Compound	Symmetry	Functional	Change in cohesive energy on going from DFT to auxiliary-field QMC [eV/atom]
monoclinic Sc<sub>2</sub>GeTe<sub>4</sub>	C2/m, no. 12	AFQMC on cohesion (against r2SCAN)	0.00